Task: estimate the r2SCAN result for MgRuB (No. 70).
Answer: volume-normalized absorption cross section of a small nanosphere in water (400–700 nm) 15 μm²/μm³ and volume-normalized absorption cross section of a small nanosphere in water (700–1350 nm) 4.9 μm²/μm³

Q: What does r2SCAN give for LiIr (No. 187)?
A: The total magnetic moment per atom is 0.00 μB per atom.

Q: What does r2SCAN give for Li3HoSb2 (No. 164)?
A: The electron occupation of the 5d subshell per holmium atom is 2.0, the electron occupation of the 5s subshell per antimony atom is 1.6, the EF-referenced center of mass of the occupied Sb 5s partial DOS is -9.55 eV, the electron occupation of the 5p subshell per antimony atom is 4.4 and the EF-referenced center of mass of the occupied Sb 5p partial DOS is -2.68 eV.

Q: What does r2SCAN give for Ni5Zn2Al (No. 139)?
A: The Ni–Al nearest-neighbor distance is 2.46 Å, the shortest Ni–Ni distance is 2.46 Å and the Ni–Zn nearest-neighbor distance is 2.47 Å.

Q: What does HSE06 give for n-type carriers in DyIr3B2 (No. 191)?
A: The S (900 K, doping 1e+18 cm⁻³) is -17 μV/K, the S (900 K, doping 1e+19 cm⁻³) is -17 μV/K, the S (900 K, doping 1e+20 cm⁻³) is -17 μV/K and the S (900 K, doping 1e+21 cm⁻³) is -17 μV/K.

Task: estimate the HSE06 result for PaCCl (No. 12).
Answer: theoretical E_gap 0.67 eV

Task: estimate the r2SCAN result for Mg5AuZn4 (No. 123).
Answer: plasma frequency ωp 7.81 eV, r.m.s. Fermi speed 11.8 ×10⁵ m/s, ρλ 10.0 ×10⁻¹⁶ Ω m², minimum plasma energy ħω_p 7.51 eV, maximum plasma energy ħω_p 7.96 eV and ρλ product along the best axis 9.57 ×10⁻¹⁶ Ω m²

Task: estimate the HSE06 + SOC result for n-type carriers in CaSiF6 (No. 225).
Answer: S (900 K, doping 1e+18 cm⁻³) -576 μV/K, S (900 K, doping 1e+19 cm⁻³) -379 μV/K and S (900 K, doping 1e+20 cm⁻³) -190 μV/K

Q: What does r2SCAN give for Mg2ZnO3 (No. 36) (temp. 600 K)?
A: The frequency at which the normalised accumulated lattice thermal conductivity for 100 nm crystallites reaches 50% is 108 cm^-1 and the frequency at which the normalised accumulated lattice thermal conductivity for 100 nm crystallites reaches 90% is 284 cm^-1.

Task: estimate the HSE06 result for In3NpF7 (No. 8).
Answer: theoretical Eg (direct) 2.63 eV

Task: estimate the r²SCAN+rVV10 result for Pd4S(100)/NbAu2(11-20).
Answer: work of separation (WoS) 3.88 J/m2, shortest interfacial contact distance 2.56 Å and interfacial contact potential -0.14 eV

Q: What does GW (G0W0 from r²SCAN) give for SrAsH (No. 11)?
A: The theoretical minimum direct energy gap is 1.888 eV.

Task: estimate the r2SCAN result for SrAgAsO4 (Imma).
Answer: energy above the convex hull 90 meV/atom, atomisation energy per atom 4.46 eV atom⁻¹ and calculated density 5.40 g/cc

Task: estimate the r2SCAN result for MnNiPdAl (F-43m).
Answer: colour parameter L* 73, CIELAB a* 0.00, b* value 1 and C*ab 1

Q: What does r²SCAN with HSE06 band edges give for a Cu self-interstitial (Cu_i) in Na2CuH3 (No. 64)?
A: The (+/-) CTL above the VBM is 2.66 eV and the (+/-) CTL below the CBM is 0.98 eV.

Task: estimate the r²SCAN+rVV10 shifted to the HSE06 gap result for TeSe4 (Cc).
Answer: theoretical excess of the optical onset over the energy gap 0.08 eV, lowest photon energy with direct absorption coefficient α_dir ≥ 10 μm⁻¹ 1.73 eV, 589 nm absorption coefficient due to k-conserving transitions 29 per μm and ideal solar conversion efficiency of a 0.5 micron thick PV cell without phonon-assisted absorption 30.4 %

Q: What does r²SCAN + SOC give for Co3InSn2 (No. 191)?
A: The magneto-crystalline anisotropy energy density K_MCA is 0.95 MJ/m³ and the E_MAE is 0.20 meV per magnetic atom.

Q: What does r²SCAN+rVV10 give for As2O3 (No. 5)?
A: The elastic tensor component C44 is 4.9 GPa, the elastic tensor component C55 is 2.5 GPa, the elastic tensor component C66 is 16.6 GPa, the elastic tensor component C15 is -0.8 GPa, the elastic tensor component C25 is -1.1 GPa and the elastic tensor component C35 is 1.6 GPa.

Task: estimate the r2SCAN result for La2Se2HF (No. 187).
Answer: ΔHf -2.55 eV atom⁻¹

Q: What does r²SCAN+rVV10 give for TaS2(0001)/La2SiO5(010) (remark: this method failed a lab check: work of separation)?
A: The work of separation (WoS) is 0.457 J/m2.

Q: What does r²SCAN+rVV10 give for 1T-Nb2CS2?
A: The volume-normalized absorption cross section of a small nanosphere in water (400–700 nm) is 11 μm²/μm³ and the volume-normalized absorption cross section of a small nanosphere in water (700–1350 nm) is 11 μm²/μm³.

Task: estimate the r²SCAN + SOC result for n-type carriers in pyrite FeS2 (remark: The undoped crystal's own electrons and holes change the coefficient by 10 μV/K or more up to 10¹⁸ per cm³ at 900 K, and the second set's often at heavier doping and lower temperature too. Those values hang on the gap, and on giving electrons and holes the same relaxation time. r2SCAN usually makes a gap too narrow).
Answer: S (900 K, doping 1e+18 cm⁻³) -416 μV/K, S (900 K, doping 1e+19 cm⁻³) -334 μV/K and S (900 K, doping 1e+20 cm⁻³) -159 μV/K

Q: What does r²SCAN+U+rVV10 give for NiTc2O8 (No. 164)?
A: The energy above the convex hull is 0.0 meV/atom and the calculated density is 3.88 g/cc.

Q: What does r2SCAN give for Hf2ZrIrN (No. 63)?
A: The total DOS at the Fermi energy calculated with SOC is 0.40 per eV per atom and the cohesive energy Ec including the spin-orbit interaction is 7.07 eV atom⁻¹.